DFT results

1. Cu6SnMoS8 (Pm): DFT (PBEsol) unit cell volume (Z = 1) 294.2 Å³